{"formula": "C6N3S2F8", "sg": "No. 2", "xc": "r2SCAN+rVV10", "mean C Bader volume [Å^3]": 5.2, "mean N Bader volume [Å^3]": 17.2, "mean S Bader volume [Å^3]": 22.2, "mean F Bader volume [Å^3]": 13.8}